DFT results

r2SCAN+rVV10 and r2SCAN run on CsTmCdTe3 (Cmcm) finished: mean LO phonon frequency ωLO = 16 meV